Computed values

When Y3As2Te in P-3m1 is calculated with r2SCAN+rVV10, the magnetic moment is 0.00 μB/atom.

When KCuTe in P63/mmc is calculated with r2SCAN+rVV10, the ρ_calc is 4.56 g/cm³, the formation energy with respect to competing phases is 2 meV per atom and the atomisation energy per atom is 3.21 eV/atom.

We ran rev-vdW-DF2 on lead carbide (Pb2C) in P42/mnm and found that its magnetic moment is 0.00 μB/atom.

When LaPd2GaSb in P4/nmm (1 + 1 superlattice) is calculated with optB88-vdW, the formation enthalpy is -0.84 eV/atom.

When the La-Cu-In compound LaCu2In in Fm-3m is calculated with r2SCAN+rVV10, the magnetic moment is 0.00 μB/atom.

When ZnO in F-43m (-1.2% biaxial strain in the (001) plane) is calculated with GGA-PBEsol, the minimum optical phonon frequency ω_min at the Γ point (imaginary modes negative) is 384.3 cm^-1, the lattice thermal conductivity at 300 K, averaged over x, y and z is 52.28 W m⁻¹ K⁻¹, the phonon thermal conductivity perpendicular to the c-axis at 300 K is 51.14 W m⁻¹ K⁻¹, the c-axis lattice thermal conductivity at 300 K is 54.56 W m⁻¹ K⁻¹ and the lattice thermal conductivity (κ_xx + κ_yy + κ_zz)/3 at 300 K with one isotope per element is 58.76 W m⁻¹ K⁻¹. When unstrained ZnO (P63mc) is measured, the thermal conductivity is 60 W/(m K) (ceramic, 298 K, 0.5% porosity) and the thermal conductivity is 54 W/(m K) (single crystal, along c, 300 K). When unstrained ZnO (wurtzite, P63mc) is measured, the thermal conductivity is 60 W/(m K) (in the basal plane).

When lithium lutetium iodide (Li3LuI6) in C2/m is calculated with r2SCAN+rVV10, the formation enthalpy is -1.42 eV/atom.

We ran GGA-PBEsol on BeSO4 in I-4 (+2.4% biaxial strain in the (001) plane) and found that its bulk elastic modulus is 29 GPa.

We ran r²SCAN on tausonite (strontium titanate) and found that its hole effective mass in the heaviest direction is 1.84 m_e, its VB1–VB2 splitting at the VBM is 0.00 eV, its closest approach in energy of the next band to the lowest conduction band in the vicinity of the CBM is 0.00 eV and its smallest energy separation to the next band among states near the valence band maximum is 0.00 eV.

When LiMn2AsO6 in R3 is calculated with r²SCAN, the cell volume per atom is 9.8 Å³ per atom.

We ran r2SCAN+rVV10 on Ag3Au2In5Se10 in C2 and found that its ρ_calc is 6.39 g/cm³, its formation energy with respect to competing phases is 42 meV per atom and its atomisation energy per atom is 3.31 eV/atom.

When bismuth arsenide (Bi3As5) in R3m is calculated with vdW-DF-cx, the calculated gap between the highest occupied and lowest unoccupied levels is 0.000 eV.

When rubidium cobalt hydride (Rb2CoH5) in Fmm2 is calculated with r²SCAN, the ρ_calc is 2.62 g/cm³ and the atomisation energy per atom is 2.32 eV/atom.

When potassium lutetium fluoride (K2LuF5) in Cmcm is calculated with r2SCAN+rVV10, the static dielectric constant κ is 6.2.

We ran r2SCAN+U, with Eu²⁺ and U = 5 eV on europium magnesium fluoride (EuMgF4) in Cmc21 and found that its energy position of the first unoccupied 4f state from r²SCAN+U is 15.2 eV and its position of the highest occupied 4f level (r2SCAN+U) is 4.3 eV.

When the (001) surface of B11 TiAu in P4/nmm is calculated with r²SCAN, the E_surf is 1.58 J/m^2.